Simulation summary

With our DFT code and PySCF (periodic CASCI), we obtain for Cr³⁺-doped Rb2NaAlCl6 at 6 GPa a ²E level of 1.644 eV, an E$_{Stokes}$(⁴T_2) of 0.299 eV and an emission photon energy of 1.391 eV.